Simulation summary

Formula	Symmetry	Theory	Conventional cell volume (Z = 4) [Å³]	Volume per atom [Å³]
orthorhombic RbNd2CuS4	Cmcm, orthorhombic	r2SCAN+rVV10	798.4	24.95